At the r²SCAN level, TlLuSe2 in P63/mmc shows a volume of the conventional unit cell (8 atoms) of 226.3 Å³.
According to HSE06, fluorite-type SnO2 in No. 225 has a cell volume V (Z = 4) of 128.6 Å³.
At the r²SCAN+U level, Ag3 Cl6 I2 U1 in No. 12 shows a cell volume of 731.5 Å³, a number of formula units Z of 2 and a volume per atom of 30.48 Å³.
According to GGA-PBEsol, ScAl2P3 in P-6m2 has a cell volume V of 100.4 Å³, a number of formula units Z of 1 and a volume per atom of 16.73 Å³.
According to PET-OMat-S+D3(BJ) (machine-learned potential), Cl2 H4 Mn1 O2 in No. 12 (remark: not the ground state) has a volume of the conventional unit cell (Z = 2) of 226.1 Å³.
At the r²SCAN level, Cs2K2IrO4 in C2/m shows a cell volume V of 391.0 Å³ and a number of atoms in the cell of 18.
At the r²SCAN+D3(BJ) level, the Ir-Cu-Al compound IrCuAl2 in No. 67 shows a unit cell volume of 209.3 Å³ and a number of formula units Z of 4.
According to PET-OMAD-S (machine-learned potential), the Pt-Pd-Hg-In compound PtPdHgIn in No. 47 has a unit-cell volume of 68.23 Å³ and a number of atoms in the cell of 4.
According to r²SCAN, the Co-Au-In compound CoAuIn in No. 74 has a cell volume V of 217.0 Å³ and a number of atoms in the cell of 12.
According to PET-MAD-S 1.6 (machine-learned potential), As2 C2 Nb3 Ti3 in No. 8 has a unit-cell volume (20 atoms) of 283.2 Å³.
According to r²SCAN+D4, Sb4 Te3 in No. 166 has a cell volume V (hexagonal axes) of 1361 Å³, a number of formula units Z of 6 and a volume per atom of 32.41 Å³.
At the r²SCAN level, S4 Si1 Zn2 in No. 227 shows a conventional cell volume of 998.0 Å³ and a number of formula units Z of 8.
According to r²SCAN-L, BaLu2O3 in P-3m1 has a volume of the unit cell (6 atoms) of 93.22 Å³.
At the r²SCAN level, the Mn-Fe-Ga compound Mn2Fe3Ga3 in No. 47 shows a conventional cell volume (Z = 1) of 103.6 Å³.
At the PET-MAD-S 1.6+D3(BJ) (machine-learned potential) level, I2 S1 Sb2 Se1 in No. 31 shows a unit cell volume of 372.1 Å³, a number of formula units Z of 2 and a volume per atom of 31.01 Å³.
At the r²SCAN level, Sc5MgAl4 in P4/mmm shows a unit cell volume of 199.1 Å³, a number of atoms in the cell of 10 and a volume per atom of 19.91 Å³.
At the r²SCAN level, Heusler Cu2ZnAl shows a volume of the unit cell of 202.1 Å³, a number of formula units Z of 4 and a volume per atom of 12.63 Å³.
At the SevenNet-0 (machine-learned potential) level, copper bismuth fluoride (CuBiF4) in No. 166 shows a volume of the unit cell (hexagonal axes) of 265.6 Å³ and a number of atoms in the cell of 18.
At the non-SCC DFTB+LJ (tight binding) level, C in No. 148 shows a unit cell volume (hexagonal axes, 24 atoms) of 141.0 Å³.
At the GGA-PBEsol level, copper manganese gallium sulfide (CuMnGa4S8) in No. 1 shows a unit cell volume of 279.4 Å³ and a number of atoms in the cell of 14.
At the LDA level, alpha-Hf shows a unit cell volume (2 atoms) of 41.76 Å³ and a volume per atom of 20.88 Å³.
According to HSE06, ordered SrMnSn0.75Ge0.25 in No. 107 (remark: not the ground state; doubtful) has a unit cell volume of 678.8 Å³ and a number of atoms in the cell of 24.
At the r²SCAN level, the Y-Mg-Ni-Sn compound Y2MgNi4Sn3 in No. 115 shows a cell volume of 188.4 Å³ and a number of atoms in the cell of 10.
According to PET-OMAD-S (machine-learned potential), lithium nickel hydride (LiNiH2) in No. 123 has a unit cell volume of 24.58 Å³, a number of atoms in the cell of 4 and a volume per atom of 6.146 Å³.